Simulation summary

Mn2ZnSe4 (Fd-3m, no. 227) by LDA => net moment per formula unit 7.45 μB
MoK2Br4 (P4/mmm, no. 123) by r²SCAN+U => net magnetic moment 0.00 μB per formula unit
HfCs2OSe2 (Cmcm, no. 63) by r²SCAN+rVV10 => net moment 0.00 μB per formula unit
AgAsP2S6 (Pc, no. 7) by r2SCAN => net moment per formula unit 0.00 μB
PbGa24Nb7 (P4/mmm, no. 123) by r2SCAN => net moment 0.00 μB per formula unit
Fe5Y (P6/mmm, no. 191) by PBEsol => magnetic moment per formula unit 8.90 μB
CaZnNCl (P-3m1) by HSE06 => net moment 0.00 μB/formula unit
In3Ho (Pm-3m, no. 221) by HSE06 (remark: other calculations of this phase find no net moment) => magnetic moment 4.04 μB per formula unit
Nb5Ba3O15 (P4/mbm, no. 127) by r²SCAN+rVV10 => magnetic moment 0.00 μB/formula unit
Fe2MnGeO6 (R3, no. 146) by r²SCAN+U => net moment 5.0 μB/formula unit
CoAuK2O4 (Pm, no. 6) by HLE17 => net moment 0.00 μB per formula unit
MoO2Cl2 (C2/m, no. 12) by PBE => total magnetic moment per formula unit 0.00 μB
ZnIrLa (P-62m, no. 189) by r2SCAN => total spin moment 0.00 μB/formula unit
VSe2 (P6_3mc, no. 186) by rev-vdW-DF2+SOC (remark: another spin order may be lower) => total spin moment 0.83 μB/formula unit
Mn2YGeSi (I4mm, no. 107) by AM05 (remark: other calculations of this phase find no net moment) => magnetic moment per formula unit 3.56 μB
Zn5TeSe4 (I-4, no. 82) by LDA => magnetic moment 0.00 μB/formula unit
RuCrBaH6 (C2/c, no. 15) by r2SCAN => total spin moment per formula unit 0.00 μB
Fe3Cd (Cmmm) by HSE06 (remark: doubtful: a reported test of magnetic order or of stability may not show what is said of it; another spin order may be lower) => net moment 8.74 μB per formula unit
MnCN2 (F222, no. 22) by r2SCAN => net magnetic moment 0.00 μB/formula unit
Mn2CuAs2O8 (P-1) by r2SCAN (remark: other calculations of this phase find no net moment) => net magnetic moment 11.00 μB per formula unit
CsCaP (P4/nmm) by r2SCAN => magnetic moment 0.00 μB per formula unit
Pt9FeMo2 (P4/mmm, no. 123) by BEEF-vdW (remark: another spin order may be lower) => total magnetic moment 6.26 μB per formula unit
SnHf (P2_13, no. 198) by PBEsol => total magnetic moment 0.00 μB per formula unit
Y3Eu (Imm2, no. 44) by r2SCAN => magnetic moment per formula unit 0.00 μB
Rh3PrB2 (P6/mmm, no. 191) by r2SCAN (remark: 4f moments left out) => magnetic moment 0.00 μB/formula unit
Ba4N2Cl5 (Immm, no. 71) by vdW-DF3-opt2 => total magnetic moment 0.00 μB per formula unit
AmBi (R-3m) by vdW-DF2 => total magnetic moment per formula unit 0.00 μB
LiTlCl4 (C2/m) by r²SCAN+rVV10 => magnetic moment per formula unit 0.00 μB
FeRbO2 (Pbca, no. 61) by r²SCAN+U => total spin moment per formula unit 0.00 μB
V2TaMnO8 (Cmmm, no. 65) by r2SCAN => magnetic moment per formula unit 6.0 μB
Be6Ag2S7 (I-4m2, no. 119) by PBE => net moment 0.00 μB/formula unit
IrSCl (P6_3mc, no. 186) by r²SCAN+rVV10 => total spin moment 0.00 μB/formula unit